First-principles data

RhCu8 (I4/mmm) by r²SCAN -> σ_abs/V for a small spherical nanoparticle in water at λ = 400–700 nm 19 μm²/μm³, σ_abs/V for a small spherical nanoparticle in water at λ = 700–1350 nm 3.8 μm²/μm³
NpHCl₆ (No. 2) by r2SCAN+rVV10 -> effective mass of electrons 22.00 m0
Si2C (I41/amd), (110) surface, 4.6 Å film by HSE -> valence band maximum below the vacuum level 5.55 eV
Sn₅Mg₃O₈ (No. 35) by SevenNet-0 (machine-learned potential) (remark: doubtful: it includes the strain energy of another functional's geometry) -> enthalpy of formation -1.66 eV atom⁻¹
SrRh2Cu4 (I4/mmm) by r²SCAN (remark: metallic, and in good metals electrons carry most of the heat) -> K/G 2.70, speed of longitudinal sound waves 4.74 km s⁻¹, speed of sound (transverse waves) 2.36 km s⁻¹, average acoustic velocity 2.65 km s⁻¹, Debye temperature 318 K, minimum lattice thermal conductivity κ_min 0.86 W/m-K
Zn₃AuMg₂ (No. 166) by LAK -> D(E) averaged from about 0.2 eV below to about 0.2 eV above EF 0.234 states/eV per atom
Pd₂Co₂O₇ (No. 227) by r2SCAN+U -> phonon free energy Fph(50 K) 70 meV atom⁻¹, phonon free energy Fph(100 K) 69 meV atom⁻¹, phonon free energy Fph(200 K) 61 meV atom⁻¹, phonon free energy Fph(298 K) 46 meV atom⁻¹, phonon free energy Fph(600 K) -35 meV atom⁻¹, phonon free energy Fph(1000 K) -197 meV atom⁻¹
danburite (CaSi₂B₂O₈), T/K = 300 by r²SCAN -> 50% thermal conductivity accumulation frequency at 100 nm grain size 100 cm^-1, 90% thermal conductivity accumulation frequency at 100 nm grain size 350 cm^-1
Rb2Nd2ZrSe6 (C2/m) by r2SCAN+rVV10 shifted to the HSE06 gap (remark: 4f levels left out) -> calculated absorption threshold measured from the band-gap energy 0.63 eV, photon energy at which the direct absorption coefficient reaches 10 μm⁻¹ 2.97 eV, linear absorption coefficient (direct transitions, 589 nm) 0.00 per μm, theoretical maximum power conversion efficiency of a 0.5 μm thick solar cell from direct absorption 5.0 %
LuB4 (P4/mbm) by r²SCAN -> width of the hyperbolic region 0.00 eV, avg. Im ε_inter for λ from 800 to 2500 nm 28
Sn₂Pd₈Se (No. 12) by r²SCAN -> number of electrons in occupied 4d states per Pd atom 9.3, palladium 4d band centre (filled states only, Fermi level at zero) -2.95 eV, number of electrons in occupied 5s states per Sn atom 1.3, tin 5s band centre (filled states only, Fermi level at zero) -8.27 eV, number of electrons in occupied 5p states per Sn atom 2.6, tin 5p band centre (filled states only, Fermi level at zero) -4.05 eV
Se₂Cl (No. 12) by PET-MAD-S 1.6+D3(BJ) (machine-learned potential) -> enthalpy of formation -0.19 eV atom⁻¹
SnZn₄Ca₅ (No. 123) by r²SCAN -> worst-axis resistivity scaling figure of merit ρ0 × λ 20.3 ×10⁻¹⁶ Ω m²
Mg2SiSe4 (Pnma) by r2SCAN+rVV10 -> crystal density 4.03 g cm⁻³, formation energy ΔEcp relative to the most competing phases -26 meV atom⁻¹, cohesive energy Ec 3.84 eV atom⁻¹
Ag₂Y₆Ge (No. 189) by r²SCAN -> Vzz(Ag) 2.49 ×10²¹ V/m², asymmetry parameter of the electric field gradient at Ag 0.00, Vzz(Ge) -6.70 ×10²¹ V/m², asymmetry parameter of the electric field gradient at Ge 0.00, magnitude of e²qQ/h at the Ge site 31.8 MHz, position of the highest-frequency peak in the germanium NQR spectrum 5.30 MHz
PdO2 (Pnnm) by r2SCAN + spin-orbit coupling (remark: The undoped crystal's own electrons and holes change the coefficient by 10 μV/K or more up to 10²⁰ per cm³ at 600 K and up to 10²¹ at 900 K, and the second set's often at heavier doping and lower temperature too. Those values, of which some even have their sign reversed, hang on the gap, and on giving electrons and holes the same relaxation time. r2SCAN usually makes a gap too narrow. HSE06 gives these bands a gap of 1.41 eV) -> conductivity-to-relaxation-time ratio (undoped, a direction, 300 K) 0.00081 ×10¹⁸ per Ω m s, conductivity-to-relaxation-time ratio (undoped, a direction, 600 K) 0.20 ×10¹⁸ per Ω m s, conductivity-to-relaxation-time ratio (undoped, a direction, 900 K) 1.9 ×10¹⁸ per Ω m s, σbb/τ at zero doping and T = 300 K 0.0020 ×10¹⁸ per Ω m s, σbb/τ at zero doping and T = 600 K 0.42 ×10¹⁸ per Ω m s, σbb/τ at zero doping and T = 900 K 3.4 ×10¹⁸ per Ω m s
Bi₂AuRb₂Cs₃ (No. 166) by r²SCAN -> effective mass of electrons 0.18 m0
CaGa2O(BO3)2 (R32) by r²SCAN -> powder d_eff 1.27 pm/V, d_max for E(2ω) ∥ E(ω) 1.85 pm/V, Miller's delta 0.322 pm/V
Zr₂AmF₁₂ (No. 12) by r²SCAN -> fully spin-polarised energy range at the top of the valence band 0.83 eV, fully spin-polarised energy range at the bottom of the conduction band 1.86 eV
CoLi₂GeS₄ (No. 7) by r²SCAN -> Curie–Weiss temperature -7.8 K
AgBaSi₆ (No. 123) by SOGGA11 -> atomic volume 20.4 A^3/atom
Au₂AgPd (No. 123) by r²SCAN -> unscreened intraband plasma energy 7.04 eV, lowest unscreened intraband plasma energy over electric-field directions 6.58 eV, position of the lowest plasmon resonance 21.64 eV, quasi-static Q_LSPR (−ε1/ε2) at 633 nm 0.61, αs (opaque sample) 34 %, light transmittance τv of a 10 nm layer 35 %
W₂Se₃Te (No. 156), +3% biaxial strain parallel to (0001), zero out-of-plane strain by r2SCAN+rVV10 -> average nearest-neighbor distance 2.589 Å, d_min(Te–first shell) 2.718 Å, distance from Te to its farthest first-shell neighbor 2.718 Å
Na2SnO3 (C2/c), at 300 K by r²SCAN -> phonon frequency below which 50% of the heat is carried 79 cm^-1, phonon frequency below which 90% of the heat is carried 199 cm^-1